According to DFT-r2SCAN, Ag<sub>3</sub>Cu<sub>3</sub>P<sub>2</sub>S<sub>8</sub> (P1) (remark: signs depend on the cell's orientation) has a piezoelectric matrix element e<sub>31</sub> (stress-charge form) of -0.01 C/m², a piezoelectric matrix element e<sub>32</sub> (stress-charge form) of 0.03 C/m², a piezoelectric matrix element e<sub>33</sub> (stress-charge form) of -0.01 C/m², a piezoelectric matrix element e<sub>34</sub> (stress-charge form) of -0.02 C/m², a piezoelectric matrix element e<sub>35</sub> (stress-charge form) of -0.17 C/m² and a piezoelectric matrix element e<sub>36</sub> (stress-charge form) of 0.01 C/m².
According to DFT-r2SCAN, Sr2ZnZrS5 (Cmc21) (at 300 K) has an intragranular κ<sub>lat</sub> along the a axis (grain size 100 nm) of 2.0 W/m-K, a lattice thermal conductivity along the b axis within a single 100 nm grain of 0.64 W/m-K and an intragrain lattice thermal conductivity along c for a grain size of 100 nm of 0.69 W/m-K.
According to r2SCAN+rVV10, Bi<sub>3</sub>Se<sub>4</sub> (R-3m) has a dω/dP of the highest-frequency phonon of 1.1 cm-1/GPa, a Grueneisen coefficient of the highest-lying vibrational mode of 0.20 and a B<sub>0</sub> of 31 GPa.
According to DFT-r2SCAN, clinopyroxene ZnSiO<sub>3</sub> (C2/c) has an average static dielectric constant of 8.1, a mean energy ⟨ħω⟩ of the polar phonon modes of 66 meV and an average phonon energy ⟨ħω⟩ of 57 meV.